{"compound": "BaSP2O8", "space_group": "C2/m", "method": "MACE-MPA-0 (machine-learned potential)", "cell volume (24 atoms) [Å³]": 334.7}